{"formula": "Y3Al3Cr2O12 (yttrium aluminum chromium oxide)", "sg": "Ia-3d", "case": "at 300 K", "xc": "r²SCAN+U", "lattice contribution to thermal conductivity in the isotopically pure limit [W/(m K)]": 10, "isochoric heat capacity per unit volume [MJ/(m³ K)]": 2.64, "anharmonic linewidth/frequency (heat-capacity-weighted, %)": 1.1, "force from third-order IFCs as % of that from second-order IFCs at classical thermal displacements": 13}
{"formula": "Mg3As2 (magnesium arsenide)", "sg": "Ia-3", "case": "at 300 K", "xc": "r²SCAN", "lattice contribution to thermal conductivity in the isotopically pure limit [W/(m K)]": 5.1, "isochoric heat capacity per unit volume [MJ/(m³ K)]": 1.61, "anharmonic linewidth/frequency (heat-capacity-weighted, %)": 1.1, "force from third-order IFCs as % of that from second-order IFCs at classical thermal displacements": 20}